Simulation summary

Tl2Ti4O9 [C2/m] by r2SCAN -> cell volume V (Z = 4) 840.0 Å³, volume per atom 14.00 Å³
Sc-W-Al compound ScW2Al4 [I4/mmm] by SevenNet-0 (machine-learned potential) -> conventional cell volume 237.9 Å³, number of formula units Z 2, volume per atom 17.00 Å³
RbBiGeS4 [P21/c] by MS2 -> cell volume (Z = 4) 773.9 Å³
In5AlAs6 (indium aluminum arsenide) [P-4m2] by LDA -> unit-cell volume 320.2 Å³, number of formula units Z 1
Ca8SnGeP2 [I4/mmm] by r²SCAN+SOC -> unit-cell volume 710.9 Å³, number of formula units Z 2
WRu3N4 (tungsten ruthenium nitride) [P-3m1] by PET-MAD-S 1.6 (machine-learned potential) -> unit cell volume (8 atoms) 81.73 Å³
zirconium silicate (ZrSiO4) [Cmmm] by MACE-MPA-0 (machine-learned potential) -> unit cell volume (12 atoms) 126.6 Å³
SI [Aea2] by LDA (remark: doubtful: it relaxed to a cell whose proportions differ from the given one's by over 8%) -> conventional cell volume (16 atoms) 453.7 Å³
La2CCl2 [P-3m1] by r²SCAN+rVV10 -> unit cell volume 129.9 Å³, number of atoms in the cell 5
Y-Ni-Ga compound YNiGa3 [Pnma] by PBE -> cell volume (20 atoms) 350.2 Å³
Mg2Sn3O8 [P63mc] by SevenNet-l3i5 (machine-learned potential) -> unit-cell volume (26 atoms) 328.1 Å³, volume per atom 12.62 Å³
Pd-Pt-Co-Al compound Pd4Pt2CoAl2 [Cm] by EAM (force field) (remark: doubtful: it relaxed to a cell whose proportions differ from the given one's by over 8%) -> conventional cell volume (Z = 2) 261.2 Å³